compound	space group	theory	result
KAgMnBr$_6$	P312	r2SCAN+U+rVV10	Br quadrupolar coupling magnitude 220 MHz; highest-frequency Br NQR line 120 MHz
Na$_2$Ni$_2$ZrS$_4$	P$\bar{1}$	r2SCAN	Ni quadrupolar coupling magnitude 26.6 MHz; highest-frequency Ni NQR line 13.3 MHz; V$_{zz}$(Zr) 2.38 ×10²¹ V/m²; EFG asymmetry parameter η at the Zr site 0.89; Zr quadrupolar coupling magnitude 10.1 MHz; highest-frequency Zr NQR line 2.73 MHz
Ca2Pt2In	Immm	r2SCAN	In quadrupolar coupling magnitude 432 MHz; highest-frequency In NQR line 71.2 MHz
Sc$_2$PdIn$_8$	P4/mmm	r2SCAN	Pd quadrupolar coupling magnitude 10.9 MHz; highest-frequency Pd NQR line 3.26 MHz